DFT results

compound; symmetry; functional; result
Y4ZrIn5; P4/mmm; DFT-r2SCAN; "per-atom electron population of the occupied In(5p) states 2.2; EF-referenced center of mass of the occupied In 5p partial DOS -2.29 eV"
Sr2LaIr9; R-3m, No. 166; DFT-r2SCAN; "per-atom electron population of the occupied La(5d) states 2.2; EF-referenced center of mass of the occupied La 5d partial DOS -3.03 eV; per-atom electron population of the occupied La(4f) states 0.2; EF-referenced center of mass of the occupied La 4f partial DOS -1.90 eV; per-atom electron population of the occupied Ir(5d) states 8.0; EF-referenced center of mass of the occupied Ir 5d partial DOS -2.79 eV"
CoIr2Al3; P4/mmm, No. 123; DFT-r2SCAN; "per-atom electron population of the occupied Co(3d) states 8.1; EF-referenced center of mass of the occupied Co 3d partial DOS -2.03 eV; per-atom electron population of the occupied Ir(5d) states 8.2; EF-referenced center of mass of the occupied Ir 5d partial DOS -3.82 eV; per-atom electron population of the occupied Al(3p) states 2.2; EF-referenced center of mass of the occupied Al 3p partial DOS -5.02 eV"
Lu3SnC; Pm-3m; DFT-r2SCAN; "per-atom electron population of the occupied Lu(5d) states 2.1; per-atom electron population of the occupied Lu(4f) states 14; EF-referenced center of mass of the occupied Lu 4f partial DOS -5.24 eV; per-atom electron population of the occupied Sn(5s) states 1.2; EF-referenced center of mass of the occupied Sn 5s partial DOS -8.28 eV; per-atom electron population of the occupied Sn(5p) states 3.1"
C2H6N8O3Pb; P21/c; r2SCAN+rVV10; "per-atom electron population of the occupied O(2p) states 5.0; normalized first moment of the occupied O 2p projected density of states about the VBM -3.62 eV; per-atom electron population of the occupied N(2p) states 3.3; normalized first moment of the occupied N 2p projected density of states about the VBM -3.89 eV; per-atom electron population of the occupied H(1s) states 0.4; normalized first moment of the occupied H 1s projected density of states about the VBM -6.65 eV"
Rb2SnBr4; Cmmm, No. 65; r2SCAN+rVV10; "per-atom electron population of the occupied Rb(4p) states 6.0; normalized first moment of the occupied Rb 4p projected density of states about the VBM -9.97 eV; per-atom electron population of the occupied Sn(5s) states 2.0; normalized first moment of the occupied Sn 5s projected density of states about the VBM -4.79 eV; per-atom electron population of the occupied Sn(5p) states 1.4; per-atom electron population of the occupied Br(4p) states 5.6"
Tl2PaPuS4; P2/m, No. 10; r2SCAN+rVV10; "per-atom electron population of the occupied Pu(6d) states 1.9; per-atom electron population of the occupied Pu(5f) states 5.5; EF-referenced center of mass of the occupied Pu 5f partial DOS -0.90 eV; per-atom electron population of the occupied S(3p) states 4.4; EF-referenced center of mass of the occupied S 3p partial DOS -4.03 eV"
ordered ZnIn1.5Ga3.5; P2/m, No. 10; DFT-r2SCAN; "per-atom electron population of the occupied Zn(3d) states 9.9; EF-referenced center of mass of the occupied Zn 3d partial DOS -7.86 eV; per-atom electron population of the occupied In(5s) states 1.3; EF-referenced center of mass of the occupied In 5s partial DOS -4.51 eV; per-atom electron population of the occupied In(5p) states 1.7; EF-referenced center of mass of the occupied In 5p partial DOS -3.88 eV"